DFT results

- PbSiN2 in I-42d: HSE (remark: doubtful: two programs disagree under PBEsol) formation energy per atom -0.3 eV atom⁻¹
- PdNi2Sn4 in R-3m: GGA-PBEsol lowest zone-centre optic mode frequency (negative when imaginary) 82.13 cm⁻¹
- K2FeF5 in Pnma: HSE computed energy band gap 5.2 eV
- La2GeO4(CO3) in P-1: r²SCAN computed minimum direct energy gap 4.84 eV
- ordered Hf0.5Ti2.5N2 in C2/m: r²SCAN bulk modulus B_0 216 GPa
- Ag3IrBr2F6 in C2/m: r²SCAN ⟨V_Bader⟩(Ag) 20.1 Å3, ⟨V_Bader⟩(Ir) 11.6 Å3, ⟨V_Bader⟩(Br) 29.6 Å3, ⟨V_Bader⟩(F) 13.8 Å3
- thallium dihydrogen phosphite in Pna21, hole transport: r2SCAN + spin-orbit coupling 600 K Seebeck coefficient when doped to 1e+18 carriers per cubic centimeter 727 μV/K, 600 K Seebeck coefficient when doped to 1e+19 carriers per cubic centimeter 529 μV/K, 600 K Seebeck coefficient when doped to 1e+20 carriers per cubic centimeter 330 μV/K, 600 K Seebeck coefficient when doped to 1e+21 carriers per cubic centimeter 134 μV/K
- beta-cobalt sulfate: r2SCAN+U √⟨u_a²⟩ of Co at 298 K 0.090 Å, square root of the b-axis mean-square displacement of Co at 298 K 0.079 Å, u_rms,∥c(Co, 298 K) 0.096 Å, √⟨u_a²⟩ of S at 298 K 0.067 Å, square root of the b-axis mean-square displacement of S at 298 K 0.076 Å, u_rms,∥c(S, 298 K) 0.070 Å